Simulation summary

Task: estimate the r2SCAN+rVV10 result for vacancy-ordered double perovskite cesium hexachlorotechnetate(IV) (Cs2TcCl6) (Fm-3m, cubic).
Answer: isochoric heat capacity (50 K) 90.9 J/(mol K), isochoric heat capacity (100 K) 153.0 J/(mol K), isochoric heat capacity (200 K) 198.0 J/(mol K), isochoric heat capacity (298 K) 211.5 J/(mol K), isochoric heat capacity (600 K) 221.4 J/(mol K) and isochoric heat capacity (1000 K) 223.2 J/(mol K)

Task: estimate the r²SCAN result for potassium hexahydroxostannate (K$_{2}$Sn(OH)$_{6}$) (R-3, rhombohedral).
Answer: isochoric heat capacity (50 K) 44 J/(mol K), isochoric heat capacity (100 K) 104 J/(mol K), isochoric heat capacity (200 K) 176 J/(mol K), isochoric heat capacity (298 K) 219 J/(mol K), isochoric heat capacity (600 K) 284 J/(mol K) and isochoric heat capacity (1000 K) 316 J/(mol K)

Task: estimate the r²SCAN result for MnScSi (P-62m, hexagonal).
Answer: isochoric heat capacity (50 K) 9.9 J/(mol K), isochoric heat capacity (100 K) 35.1 J/(mol K), isochoric heat capacity (200 K) 59.7 J/(mol K), isochoric heat capacity (298 K) 67.2 J/(mol K), isochoric heat capacity (600 K) 72.9 J/(mol K) and isochoric heat capacity (1000 K) 74.1 J/(mol K)

Task: estimate the r²SCAN result for Zr$_{3}$Y$_{4}$O$_{12}$ (P-1, triclinic).
Answer: isochoric heat capacity (50 K) 44 J/(mol K), isochoric heat capacity (100 K) 142 J/(mol K), isochoric heat capacity (200 K) 294 J/(mol K), isochoric heat capacity (298 K) 370 J/(mol K), isochoric heat capacity (600 K) 443 J/(mol K) and isochoric heat capacity (1000 K) 462 J/(mol K)